Simulation summary

Compound	Symmetry	Theory	Result
FeTaO4 (iron(III) tantalate)	P2/c	r2SCAN+U shifted to the HSE06 gap	refractive index for 589 nm light polarised parallel to the b-axis 2.27; refractive index at 589 nm nearly normal to the ab plane 2.34; RI at 589 nm (vibration direction 8° from a) 2.38
Cs2PuS3	P21/m	r2SCAN+rVV10 shifted to the HSE06 gap	refractive index at 589 nm at 31° to the c axis 2.24; RI at 589 nm (vibration direction 36° from a) 2.66; refractive index for 589 nm light polarised parallel to the b-axis 2.78
K2Pt(SH)6	P-3	r2SCAN+rVV10 shifted to the HSE06 gap	ordinary refractive index at 589 nm 2.17; refractive index at 589 nm for light polarized along c 2.21
V5K3S10	P1	r2SCAN shifted to the HSE06 gap	refractive index at 589 nm at 33° to the c axis 1.87; RI at 589 nm (vibration direction 14° from a) 2.05; n(589 nm, E nearly ⊥ ac) 2.45